Simulation summary

We ran AM05 on HfMnCoRh (F-43m, #216) (remark: another spin order may be lower) and found that its total magnetic moment is 4.90 μB/formula unit.
We ran r2SCANh on SrAlSiH (P3m1, #156) and found that its total magnetic moment is 0.00 μB/formula unit.
We ran DFT-PBEsol on MnNiTi2O6 (R3) (remark: not the ground state) and found that its total magnetic moment is 6.87 μB/formula unit.
We ran DFT (r2SCAN) on Zn15PtO16 (Cm) and found that its total magnetic moment is 2.00 μB/formula unit.
When molybdenum(VI) oxide (I4/m, #87) is calculated with r2SCAN+U, the total magnetic moment is 0.00 μB/formula unit.
When anatase-type tantalum oxynitride is calculated with DFT (r2SCAN), the total magnetic moment is 0.00 μB/formula unit.
We ran DFT-PBEsol on tetragonal Sr2SnRuO6 (P4/mmm) and found that its total magnetic moment is 0.43 μB/formula unit.
We ran DFT (r2SCAN) on Ti<sub>2</sub>Co<sub>2</sub>SnSe (P-4m2, #115) and found that its total magnetic moment is 0.00 μB/formula unit.
When Si2ON2 (Pbcn) is calculated with DFT (r2SCAN), the total magnetic moment is 0.00 μB/formula unit.
When Cr<sub>3</sub>SnAs<sub>7</sub> (P-1, #2) is calculated with DFT-PBE, the total magnetic moment is 0.00 μB/formula unit.
We ran DFT-PBEsol on NbIrCo2 (Ama2) and found that its total magnetic moment is 0.13 μB/formula unit.
We ran DFT (r2SCAN) on Li<sub>3</sub>Ca<sub>2</sub>Ni<sub>3</sub>N<sub>3</sub> (Pmmm, #47) (remark: the magnetic order is undecided) and found that its total magnetic moment is 2.02 μB/formula unit.
When LaSmO2I2 (P4mm) is calculated with r2SCANh (remark: 4f moments left out), the total magnetic moment is 0.00 μB/formula unit.
We ran DFT (r2SCAN) on Zr5Pb3Sn (P63/mcm) and found that its total magnetic moment is 0.00 μB/formula unit.
We ran DFT (r2SCAN) on Mg<sub>32</sub>WPt<sub>16</sub>Sn<sub>15</sub> (Fmm2, #42) and found that its total magnetic moment is 0.00 μB/formula unit.
When Tc4PH3 (R3m) is calculated with DFT (r2SCAN), the total magnetic moment is 0.00 μB/formula unit.